Simulation summary

According to DFT (r2SCAN), Ba₃MgNbO₉Ta in P3m1 has a ρ_calc of 6.89 g/cm^3, an E_compound − E_competing phases of 0 meV per atom and a cohesive energy per atom of 6.45 eV atom⁻¹.

At the DFT (r2SCAN) level, GaGeO₃ in Cc shows a ρ_calc of 5.08 g/cm^3, an E_compound − E_competing phases of 240 meV per atom and a cohesive energy per atom of 4.67 eV atom⁻¹.

At the r²SCAN+rVV10 level, NdPdBr in P-3m1 shows a ρ_calc of 6.52 g/cm^3 and an E_compound − E_competing phases of 66 meV per atom.

At the DFT (r2SCAN) level, KNb13O33 in Pmmm shows a ρ_calc of 4.15 g/cm^3, an E_compound − E_competing phases of 28 meV per atom and a cohesive energy per atom of 6.65 eV atom⁻¹.

At the vdW-DF3-opt2 level, β-molybdenum ditelluride shows a ρ_calc of 7.66 g/cm^3, an E_compound − E_competing phases of 13 meV per atom and a density of states at the Fermi level of 0.31 per eV per atom. As measured, it has a density of 7.67 g/cm³ (β, monoclinic).

According to DFT (r2SCAN), Gd₂HfO₅ in Cmcm has a ρ_calc of 7.42 g/cm^3, an E_compound − E_competing phases of 55 meV per atom and a cohesive energy per atom of 7.30 eV atom⁻¹.

At the DFT (r2SCAN) level, AgFe₃Ru₃ in Pmm2 shows a ρ_calc of 10.26 g/cm^3, an E_compound − E_competing phases of 48 meV per atom, a cohesive energy per atom of 5.06 eV atom⁻¹ and a density of states at the Fermi level of 0.69 per eV per atom.

At the DFT (r2SCAN) level, Bi5Ga2O12 in C2/m shows a ρ_calc of 8.91 g/cm^3.